Calculated properties

r2SCAN meta-GGA run on NiSbP in P2_13 finished: occupation n_3p per P atom = 3.7, band center ε_3p − EF of occupied P states = -3.59 eV
r²SCAN+rVV10 run on amorphous zirconium barium oxide (Zr0.75Ba0.25O1.75) (remark: a learned potential made the glass; this method failed its lab check; its conductivities tend to be low) finished: harmonic (Allen-Feldman) thermal conductivity at 100 K = 0.392 W m-1 K-1, harmonic (Allen-Feldman) thermal conductivity at 150 K = 0.540 W m-1 K-1, harmonic (Allen-Feldman) thermal conductivity at 200 K = 0.645 W m-1 K-1, harmonic (Allen-Feldman) thermal conductivity at 250 K = 0.717 W m-1 K-1, harmonic (Allen-Feldman) thermal conductivity at 400 K = 0.826 W m-1 K-1, harmonic (Allen-Feldman) thermal conductivity at 500 K = 0.858 W m-1 K-1
a learned potential run on amorphous Al70Ta24Si6 oxide finished: ρ_mass = 4.382 g/cc, number density of atoms = 79.160 atoms/nm³, mean coordination of the cations = 4.715
r2SCAN meta-GGA run on SrPtV2O8 in P-3m1 finished: average Bader volume per Sr atom = 17.5 Å3, average Bader volume per Pt atom = 12.4 Å3, average Bader volume per V atom = 7.8 Å3, average Bader volume per O atom = 16.0 Å3
PET-MAD-S 1.6 (machine-learned potential) run on PdCoO2 delafossite, +1.2% isotropic strain within the (0001) plane finished: minimum optical phonon frequency ω_min at the Γ point (imaginary modes negative) = 152.7 cm^-1
r2SCAN meta-GGA run on Rb2H2Te in C2/c, (010) surface, 5.9 Å film finished: surface ionization potential (IP) = 3.4 eV
PET-OMat-S (machine-learned potential) run on CoIrAg14 in Cmmm finished: volume = 17 Å^3/atom
r2SCAN meta-GGA run on RbNiNp2S4 in Cmcm finished: Ni spin moment magnitude (with SOC) = 0.58 μ_B, Np spin moment magnitude (with SOC) = 3.32 μ_B, spin contribution to the total magnetic moment with SOC = 6.75 μB per formula unit
WC run on LaY4Si2O12 in C2/m finished: D(E) averaged from about 0.4 eV below to about 0.4 eV above EF = 0.561 states/eV per atom
strained cells' stresses (r²SCAN) run on Ba5OS4 in R-3m, temperature: 900, bands: hse06, carriers: electrons, doping: 19 finished: P-wave modulus (AMSET input) = 78 GPa
r²SCAN+rVV10 run on FrNa2P in Pmmn finished: average electron effective mass = 0.14 mₑ
r2SCAN meta-GGA run on BaBi6O4(PO4)4 in P-1 finished: RMS atomic displacement (Ba, a axis, 298 K) = 0.087 Å, Ba rms displacement from equilibrium along b, ⟨u_b²⟩^(1/2), at 298 K = 0.098 Å, rms vibrational amplitude of barium in the c direction at 298 K = 0.099 Å, RMS atomic displacement (Bi, a axis, 298 K) = 0.089 Å, Bi rms displacement from equilibrium along b, ⟨u_b²⟩^(1/2), at 298 K = 0.089 Å, rms vibrational amplitude of bismuth in the c direction at 298 K = 0.102 Å
r2SCAN meta-GGA run on Y6RuO12 in R-3 finished: C15 = 7.7 GPa
r2SCAN meta-GGA run on Ti6SiTe2 in P-62m finished: absorption cross section per unit volume of a small sphere in water from 400 to 700 nm = 18 μm²/μm³, absorption cross section per unit volume of a small sphere in water from 700 to 1350 nm = 3.9 μm²/μm³
r²SCAN and r²SCAN+rVV10 run on Cd2TeSe in I-42d (remark: signs depend on the cell's orientation) finished: Pockels tensor component r63 = 4.78 pm/V, Pockels tensor component r41 = 4.77 pm/V
r²SCAN with HSE06 band edges run on Bi2Ge3O9 in P63/m, Al on Ge's site (remark: further charges may be stable) finished: zero-phonon line for electron capture in charge state 0 = 3.58 eV, Franck–Condon shift for electron capture at charge 0 = 1.22 eV, mean phonon energy ħω for electron capture at q = 0 = 48 meV, classical NMP barrier (e⁻ capture, initial charge state 0) = 1.14 eV, luminescence band maximum for radiative capture of an electron by the defect with charge 0 = 2.36 eV, PL band width W(300 K) for electron capture by the 0 state = 0.67 eV
r2SCAN meta-GGA run on TiIrZn2 in Pmmn finished: nearest-neighbour bond length d(Ti–Ir) = 2.60 Å, shortest Zn–Zn distance = 2.63 Å
r2SCAN meta-GGA run on Li2HgZnF8 in C2/m finished: magnitude of CQ(Zn) = 5.31 MHz, highest Zn NQR frequency = 1.53 MHz
r2SCAN meta-GGA run on CaAgSF in P4/nmm finished: G = 33 GPa, Young's modulus (Y) = 86 GPa
r²SCAN with HSE06 band edges run on lanthanum zinc titanate (La2ZnTiO6) in P2_1/c, oxygen vacancy defect, lattice site 4e (0.34, 0.22, 0.04), growth environment where the defect forms most readily finished: formation energy with the Fermi level at midgap = 0.74 eV
r²SCAN+rVV10 run on cubic indium phosphide (111)B covered by trigonal GST (0001) finished: work per unit area to separate the interface into two free surfaces = 0.44 J/m2, shortest interatomic distance across the interface = 3.15 Å, dipole-induced potential shift at the interface = -0.44 eV
DFT (PBEsol) run on BeCdO2 in I-42d, at a pressure of 3 GPa finished: minimum optical phonon frequency ω_min at the Γ point (imaginary modes negative) = 119.5 cm^-1, average high-frequency dielectric constant = 4.732, directionally averaged long-wavelength refractive index = 2.175, birefringence Δn (ne − no) = -0.016
r²SCAN+rVV10 run on AgIn3Se5 in P1 (remark: without LO-TO splitting) finished: highest-frequency Γ mode without LO–TO splitting = 230 cm^-1
r²SCAN+rVV10 run on cubic gallium phosphide (110) covered by cubic germanium telluride (100) finished: work per unit area to separate the interface into two free surfaces = 0.69 J/m2, shortest interatomic distance across the interface = 2.42 Å, dipole-induced potential shift at the interface = -0.41 eV
r2SCAN meta-GGA run on Ti5Ge4 in Pnma, (001) surface, ending in 2 Ti over 2 Ti and Ge finished: mean in-plane tensile surface stress = 0.6 N/m
revTPSS run on tetragonal dimolybdenum nitride finished: elastic modulus C33 = 417 GPa, elastic modulus C44 = 51.7 GPa, elastic modulus C66 = 157 GPa
DFT (PBEsol) run on Hf4PdPt3Ge4 in P-43m, in the Ti4PdPt3Ge4 lattice finished: minimum optical phonon frequency ω_min at the Γ point (imaginary modes negative) = 103.8 cm^-1
r²SCAN+rVV10 run on K3Y3PaS8 in R-3m finished: nearest-neighbour bond length d(Pa–S) = 2.74 Å, nearest-neighbour bond length d(Y–S) = 2.75 Å, nearest-neighbour bond length d(K–S) = 3.19 Å
r2SCAN meta-GGA run on Sc7Ge2Te2 (010) surface in Imm2, d_slab = 20.6 Å finished: average nearest-neighbour interatomic distance = 2.781 Å, z_max − z_min of the slab's atomic positions = 19.41 Å, shortest interatomic contact = 2.633 Å
rev-vdW-DF2 run on LaTi3 in P-6m2 finished: D(E) averaged from about 0.2 eV below to about 0.2 eV above EF = 1.242 states/eV per atom
r2SCAN meta-GGA run on Sc12Ni6Ag in Im-3 finished: electron count per formula unit in the interstitial region = 0.82
r2SCAN meta-GGA run on BaLa2FeN4 in Cmcm finished: maximum integrated spin magnetization within an atomic sphere = 2.47 μ_B